compound & symmetry & method & remark & result \\
\hline
FeTi$_{2}$BiO$_{6}$ & I4mm & WC & another spin order may be lower & magnetic moment 4.20 μB per formula unit \\
VW$_{3}$Se$_{7}$Te & P3m1 & PBEsol & another spin order may be lower & total magnetic moment 0.84 μB/formula unit \\
Hf4Fe4Ge3Si4 & I4/mmm & r2SCAN & - & magnetic moment per formula unit 0.00 μB \\
BiMn2Se4 & Cmcm & r2SCAN & - & magnetic moment 9.00 μB per formula unit \\